Computed values

| Crystal | Space group | Case | Theory | E_form (EF at midgap) [eV] |
|---|---|---|---|---|
| BiO4I | Pca21 | F incorporated on the O sublattice (F_O), Wyckoff position 4a at (0.24, 0.0, 0.74), chemical potentials set by the host's decomposition phases | r2SCAN+rVV10 with HSE06 band edges | 0.72 |